First-principles data

We ran r²SCAN on tetragonal AlFe5Zr4 (P4/mmm) and found that its convex hull distance ΔE_hull is 203 meV/atom, its atomisation energy per atom is 5.03 eV/atom, its N(EF) is 0.35 per eV per atom, its unrenormalised electronic heat capacity coefficient is 8.2 mJ/(mol K²) and its D_calc is 7.12 g/cc.
We ran r²SCAN on tetragonal SnMgEr (I4/mmm) (remark: 4f levels left out) and found that its convex hull distance ΔE_hull is 0.0 meV/atom, its N(EF) is 0.31 per eV per atom, its unrenormalised electronic heat capacity coefficient is 2.19 mJ/(mol K²), its D_calc is 6.90 g/cc and its ΔHf (incl. SOC) is -0.638 eV/atom.
When monoclinic AlWMo4 (C2/m) is calculated with PBEsol+DMFT, the γel is 8.292 mJ/(mol K²).
We ran r²SCAN on rhombohedral GaCo8Sc3 (R3m) and found that its convex hull distance ΔE_hull is 29 meV/atom, its atomisation energy per atom is 4.64 eV/atom, its N(EF) is 1.00 per eV per atom, its unrenormalised electronic heat capacity coefficient is 28.2 mJ/(mol K²) and its D_calc is 6.99 g/cc.
When monoclinic TiSc2C2 (C2/m) (in the Sc2MnC2 lattice) is calculated with PBEsol+DMFT, the γel is 8.290 mJ/(mol K²).
We ran GGA-PBEsol on half-Heusler PtMgSb and found that its direction-averaged CLTE at room temperature is 11.43 ×10⁻⁶ K⁻¹, its heat-capacity-weighted average of the mode Grüneisen parameters at room temperature is 1.824, its constant-pressure heat capacity at room temperature is 73.14 J/(mol K) and its entropy (298.15 K) is 108.84 J/(mol K).
We ran r²SCAN on hexagonal Sn3Pd2Ti3 (P-62m) and found that its convex hull distance ΔE_hull is 110 meV/atom, its atomisation energy per atom is 4.46 eV/atom, its N(EF) is 0.51 per eV per atom, its unrenormalised electronic heat capacity coefficient is 9.60 mJ/(mol K²), its D_calc is 8.06 g/cc and its ΔHf (incl. SOC) is -0.457 eV/atom.
We ran r²SCAN on trigonal In3Y9N2 (P-3m1) and found that its equilibrium volume at room temperature is 24.64 Å3/atom, its mass density at room temperature is 5.65 g/cc, its B_static is 71 GPa, its bulk modulus (0 K) is 70 GPa, its bulk modulus (300 K) is 69 GPa and its Cp(300 K) is 342 J/(mol K).
We ran r²SCAN on cubic SnAuLa (F-43m) and found that its heat capacity at constant volume (50 K) is 40.5 J/(mol K), its heat capacity at constant volume (100 K) is 62.4 J/(mol K), its heat capacity at constant volume (200 K) is 71.4 J/(mol K), its heat capacity at constant volume (298 K) is 73.2 J/(mol K), its heat capacity at constant volume (600 K) is 74.4 J/(mol K) and its heat capacity at constant volume (1000 K) is 74.7 J/(mol K).
We ran r2SCAN+rVV10 on monoclinic Pd2KRb3As2 (Pm) and found that its convex hull distance ΔE_hull is 2 meV/atom, its atomisation energy per atom is 2.76 eV/atom, its N(EF) is 0.31 per eV per atom, its unrenormalised electronic heat capacity coefficient is 5.84 mJ/(mol K²) and its D_calc is 4.66 g/cc.
When trigonal Pd12Y2Si7 (P-3) is calculated with r²SCAN, the convex hull distance ΔE_hull is 0.0 meV/atom, the atomisation energy per atom is 5.12 eV/atom, the N(EF) is 0.28 per eV per atom, the unrenormalised electronic heat capacity coefficient is 13.9 mJ/(mol K²) and the D_calc is 8.39 g/cc.
When tetragonal InZn3Pt4 (I4/mmm) is calculated with r²SCAN, the convex hull distance ΔE_hull is 37 meV/atom, the atomisation energy per atom is 4.29 eV/atom, the N(EF) is 0.20 per eV per atom, the unrenormalised electronic heat capacity coefficient is 3.68 mJ/(mol K²), the D_calc is 15.11 g/cc and the ΔHf (incl. SOC) is -0.558 eV/atom.
We ran r²SCAN on Mg2AsN3 (Cmc21) and found that its entropy of lattice vibrations at 50 K is 2.4 J/(mol K), its entropy of lattice vibrations at 100 K is 14.4 J/(mol K), its entropy of lattice vibrations at 200 K is 50.4 J/(mol K), its entropy of lattice vibrations at 298 K is 85.8 J/(mol K), its entropy of lattice vibrations at 600 K is 170.4 J/(mol K) and its entropy of lattice vibrations at 1000 K is 241.8 J/(mol K).
We ran PBEsol+DMFT on hexagonal CoWGe (P-62m) and found that its γel is 13.818 mJ/(mol K²).
We ran PBEsol+DMFT on orthorhombic AlMn2TaB4 (Pmmm) and found that its γel is 51.056 mJ/(mol K²).
We ran r²SCAN on monoclinic NpNiTlS3 (P2_1/m) and found that its convex hull distance ΔE_hull is 31 meV/atom, its atomisation energy per atom is 4.50 eV/atom, its N(EF) is 0.20 per eV per atom, its unrenormalised electronic heat capacity coefficient is 2.82 mJ/(mol K²), its D_calc is 6.55 g/cc and its ΔHf (incl. SOC) is -1.131 eV/atom.
When cubic YbLiCs2At6 (Fm-3m) is calculated with r2SCAN+rVV10, the N(EF) is 1.04 per eV per atom, the unrenormalised electronic heat capacity coefficient is 24.5 mJ/(mol K²) and the D_calc is 6.32 g/cc.
We ran r²SCAN on monoclinic Pt3PdZr4 (Pm) and found that its convex hull distance ΔE_hull is 8 meV/atom, its atomisation energy per atom is 6.55 eV/atom, its N(EF) is 0.65 per eV per atom, its unrenormalised electronic heat capacity coefficient is 12.16 mJ/(mol K²), its D_calc is 11.49 g/cc and its ΔHf (incl. SOC) is -1.065 eV/atom.
When tetragonal SnBe2GeAs4 (I-4) is calculated with r²SCAN, the equilibrium volume at room temperature is 21.21 Å3/atom, the mass density at room temperature is 4.98 g/cc, the B_static is 72 GPa, the bulk modulus (0 K) is 70 GPa, the bulk modulus (300 K) is 70 GPa and the Cp(300 K) is 173.6 J/(mol K).
When tetragonal Ni2LaSb2 (P4/nmm) is calculated with r²SCAN, the convex hull distance ΔE_hull is 0.0 meV/atom, the atomisation energy per atom is 4.41 eV/atom, the N(EF) is 0.43 per eV per atom, the unrenormalised electronic heat capacity coefficient is 5.10 mJ/(mol K²), the D_calc is 8.20 g/cc and the ΔHf (incl. SOC) is -0.739 eV/atom.
We ran r²SCAN on cubic Mo3Ti (Fm-3m) and found that its lowest zone-center optical phonon frequency (negative if imaginary) is 205.7 cm-1, its direction-averaged CLTE at room temperature is 5.984 ×10⁻⁶ K⁻¹, its heat-capacity-weighted average of the mode Grüneisen parameters at room temperature is 1.653, its constant-pressure heat capacity at room temperature is 94.80 J/(mol K) and its entropy (298.15 K) is 112.48 J/(mol K).
We ran PBEsol+DMFT on tetragonal Ni4YP2 (P4_2/mnm) and found that its γel is 13.678 mJ/(mol K²).
When monoclinic CmTiO4 (P2/c) is calculated with r²SCAN, the convex hull distance ΔE_hull is 104 meV/atom, the atomisation energy per atom is 6.42 eV/atom, the N(EF) is 0.34 per eV per atom, the unrenormalised electronic heat capacity coefficient is 0.96 ×10⁻⁴ k_B/K per atom, the D_calc is 8.24 g/cc and the net magnetic moment is 6 μB per formula unit.
We ran PBEsol+DMFT on CaRh2TlSi (I4mm) (at 5 GPa) and found that its γel is 4.655 mJ/(mol K²).
When orthorhombic IrErGe (Pnma) is calculated with r²SCAN (remark: 4f levels left out), the convex hull distance ΔE_hull is 0.0 meV/atom, the N(EF) is 0.30 per eV per atom, the unrenormalised electronic heat capacity coefficient is 2.13 mJ/(mol K²), the D_calc is 13.15 g/cc and the ΔHf (incl. SOC) is -1.051 eV/atom.
When Li2Ni2Ga3 (R-3m) is calculated with r2SCAN, harmonic, the r2SCAN ratio of the top to the bottom of the first phonon gap (1 if gapless) is 1.04, the zero-point vibrational energy (ZPVE) from the r2SCAN meta-GGA is 40.5 meV/atom and the harmonic vibrational entropy at 298 K from r2SCAN is 199.5 J/(mol K).
We ran GGA-PBEsol on rock-salt scandium arsenide (ScAs) (Fm-3m) and found that its direction-averaged CLTE at room temperature is 10.36 ×10⁻⁶ K⁻¹, its heat-capacity-weighted average of the mode Grüneisen parameters at room temperature is 1.490, its constant-pressure heat capacity at room temperature is 46.94 J/(mol K) and its entropy (298.15 K) is 58.54 J/(mol K).
We ran r²SCAN on tetragonal AlCo5Sc2B2 (P4/mbm) and found that its convex hull distance ΔE_hull is 0.0 meV/atom, its atomisation energy per atom is 5.27 eV/atom, its N(EF) is 0.23 per eV per atom, its unrenormalised electronic heat capacity coefficient is 5.3 mJ/(mol K²) and its D_calc is 6.50 g/cc.
When cubic InCo6Zr12 (Im-3) is calculated with r²SCAN, the convex hull distance ΔE_hull is 105 meV/atom, the atomisation energy per atom is 5.37 eV/atom, the N(EF) is 1.09 per eV per atom, the unrenormalised electronic heat capacity coefficient is 49.0 mJ/(mol K²) and the D_calc is 7.10 g/cc.
We ran r²SCAN on tetragonal TaTiSb (I4/mmm) and found that its convex hull distance ΔE_hull is 5 meV/atom, its atomisation energy per atom is 5.46 eV/atom, its N(EF) is 0.54 per eV per atom, its unrenormalised electronic heat capacity coefficient is 3.81 mJ/(mol K²), its D_calc is 9.93 g/cc and its ΔHf (incl. SOC) is -0.395 eV/atom.
We ran PBEsol+DMFT on tetragonal InGaRu4Sc2 (P4/mmm) and found that its γel is 28.528 mJ/(mol K²).
We ran r²SCAN on triclinic NbZr3Sc (P-1) and found that its convex hull distance ΔE_hull is 89 meV/atom, its atomisation energy per atom is 5.43 eV/atom, its N(EF) is 0.93 per eV per atom, its unrenormalised electronic heat capacity coefficient is 10.95 mJ/(mol K²) and its D_calc is 6.11 g/cc.